Calculated properties

When YMn3Co (R-3m, no. 166) is calculated with GGA-PBE, the conventional cell volume (hexagonal axes) is 726.7 Å³ and the number of atoms in the cell is 45.

When LiAuTe (Cmcm, no. 63) is calculated with PET-OMat-S (machine-learned potential) (remark: doubtful: it relaxed to a cell whose proportions differ from the given one's by over 8%), the conventional cell volume is 296.0 Å³ and the number of atoms in the cell is 12.

We ran r²SCAN on Lu2Te3 (R-3m) and found that its conventional cell volume (hexagonal axes, 15 atoms) is 512.6 Å³ and its volume per atom is 34.17 Å³.

We ran r2SCAN+SOC on Hf2ScN (P63/mmc, no. 194) and found that its conventional cell volume (8 atoms) is 141.0 Å³.

We ran GFN1-xTB (tight binding) on Ga2AlAsP2 (C2, no. 5) (remark: doubtful: it relaxed to a cell whose proportions differ from the given one's by over 8%) and found that its conventional cell volume is 219.5 Å³, its number of atoms in the cell is 12 and its volume per atom is 18.29 Å³.

When Ba2ZnAl (Imm2, no. 44) is calculated with r²SCAN, the conventional cell volume (Z = 2) is 261.3 Å³ and the volume per atom is 32.66 Å³.

When NbMo2 (Fmmm, no. 69) is calculated with GGA-PBEsol, the conventional cell volume (12 atoms) is 191.5 Å³.

We ran r2SCAN+rVV10 on RbLaSe2 (P63/mmc, no. 194) and found that its conventional cell volume is 269.1 Å³ and its number of atoms in the cell is 8.

We ran PET-MAD-S 1.6 (machine-learned potential) on CuAlNBr (I212121, no. 24) and found that its conventional cell volume (16 atoms) is 261.1 Å³ and its volume per atom is 16.32 Å³.

We ran mBEEF on Mn4Fe2AlPb (I4/mmm, no. 139) (remark: doubtful) and found that its conventional cell volume is 231.4 Å³, its number of formula units Z is 2 and its volume per atom is 14.46 Å³.

We ran SCAN+rVV10 on CaLaNO (R3m, no. 160) and found that its conventional cell volume (hexagonal axes) is 196.9 Å³, its number of atoms in the cell is 12 and its volume per atom is 16.41 Å³.

We ran r2SCAN+rVV10 on CoGaSe3 (Cmc21, no. 36) and found that its conventional cell volume (Z = 8) is 846.4 Å³ and its volume per atom is 21.16 Å³.